Computed values

Formula, Space group, Functional, Result
Sn2Si5C, No. 35, PBEsol+D3, unit-cell volume 320.5 Å³; number of formula units Z 2
Nb2SC MAX phase, -, DFT (PBEsol), unit-cell volume (Z = 2) 106.9 Å³
Hg2InGa2AlS8, No. 5, r2SCAN meta-GGA, unit-cell volume 667.2 Å³; number of formula units Z 2
As2Se3 (arsenic triselenide), No. 12, r²SCAN+rVV10, unit-cell volume 483.6 Å³; number of formula units Z 4
HgSnSe2, No. 123, HSE06 hybrid DFT, unit-cell volume (Z = 1) 100.4 Å³
Mn2Ag2AsS6, C2/c, DFT (PBEsol), unit-cell volume 797.0 Å³; number of atoms in the cell 44
MgTi2O4, No. 63, r2SCAN meta-GGA, unit-cell volume 273.4 Å³; number of atoms in the cell 28
Ga5P2As2Sb, I-4m2, DFT-LDA, unit-cell volume (20 atoms) 444.0 Å³
K3AgO2, No. 72, r2SCAN meta-GGA, unit-cell volume 488.4 Å³; number of atoms in the cell 24; volume per atom 20.35 Å³
HfTaMoO6, P-31c, r²SCAN+U, unit-cell volume 217.3 Å³; number of formula units Z 2; volume per atom 12.07 Å³
K2NiF4-type Sr2MnO4, -, r2SCAN meta-GGA, unit-cell volume (14 atoms) 178.9 Å³
zeta-CoZn13, -, r2SCAN meta-GGA, unit-cell volume (Z = 2) 386.7 Å³